First-principles data

a C15 LuIr<sub>2</sub>(111) contact to rhombohedral InSe(0001) was studied in r²SCAN+rVV10 with HSE06 band edges (remark: this method failed a lab check: a barrier's change between two metals on one substrate), where its electron injection barrier equals 0.561 eV and its hole injection barrier equals 0.562 eV.